Computed values

Q: What does r2SCAN give for rhombohedral C₄HfNb₂Sc in R3m?
A: The unit cell volume (hexagonal axes, Z = 3) is 284.4 Å³.

Task: estimate the r2SCAN result for rhombohedral LuNaPo₂ in R3̄m.
Answer: unit cell volume (hexagonal axes, Z = 3) 396.7 Å³ and volume per atom 33.05 Å³

Q: What does r2SCAN give for Ca2Ru12P7 in P-6?
A: The unit cell volume is 298.6 Å³, the number of formula units Z is 1 and the volume per atom is 14.22 Å³.

Q: What does r2SCAN give for hexagonal NiP₃Sr₂Zn₂ in P6₃/mmc?
A: The unit cell volume is 322.7 Å³, the number of formula units Z is 2 and the volume per atom is 20.17 Å³.

Task: estimate the WC result for monoclinic CdPb₂Se₂Te in C2.
Answer: unit cell volume 341.7 Å³ and number of atoms in the cell 12

Task: estimate the MACE-MPA-0 (machine-learned potential) result for orthorhombic Hg₂MgO₄Zn in Pmmm.
Answer: unit cell volume 104.4 Å³ and number of formula units Z 1

Q: What does r2SCAN+SOC give for rhombohedral AlCZr₂ in R3m?
A: The unit cell volume (hexagonal axes, 12 atoms) is 208.7 Å³ and the volume per atom is 17.39 Å³.

Task: estimate the HISS result for cubic Ag₂SnZr in Fm3̄m.
Answer: unit cell volume (16 atoms) 313.7 Å³ and volume per atom 19.60 Å³

Q: What does r2SCAN give for In2Al4N3Sb3 in P3m1?
A: The unit cell volume (Z = 1) is 248.2 Å³.

Task: estimate the r2SCAN result for monoclinic Mn₂O₄V in C2/m (remark: not the ground state).
Answer: unit cell volume (Z = 2) 168.0 Å³

Q: What does Stillinger-Weber (force field) give for rhombohedral ZnSe (zinc selenide) in R3m?
A: The unit cell volume (hexagonal axes) is 819.8 Å³, the number of formula units Z is 18 and the volume per atom is 22.77 Å³.

Task: estimate the PBE result for tetragonal Fe₂SnV in I4/mmm.
Answer: unit cell volume (8 atoms) 109.2 Å³